DFT results

IrSi3Zr in #107; PBE; unit cell volume 162.3 Å³; number of formula units Z 2
Os2Si3 in #60; rVV10; unit cell volume 584.0 Å³; number of atoms in the cell 40
Ir2CuSn in Fm-3m; r2SCAN+D3(BJ); unit cell volume (Z = 4) 234.4 Å³; volume per atom 14.65 Å³
CGeSn in #22; r2SCAN; unit cell volume 443.4 Å³; number of atoms in the cell 24
Al7Bi4CrO18 in #3; r2SCAN+U; unit cell volume 363.0 Å³; number of atoms in the cell 30
In2Ni9Sb in #164; HSEsol (remark: doubtful); unit cell volume (12 atoms) 149.8 Å³
N2ScY in #123; PBE; unit cell volume (Z = 1) 53.15 Å³
Cs2O9Ti4 in #12; r2SCAN+rVV10; unit cell volume 883.8 Å³; number of atoms in the cell 60
Au2CuLa in #63; r2SCAN; unit cell volume 345.2 Å³; number of atoms in the cell 16
Cd5Sn3S8 in Pmm2; r2SCAN; unit cell volume 351.8 Å³; number of formula units Z 1
B6Co4O13 in #217; r2SCAN+U; unit cell volume 420.0 Å³; number of atoms in the cell 46
Ni2ZrAl in Fm-3m; LAK; unit cell volume 235.7 Å³; number of formula units Z 4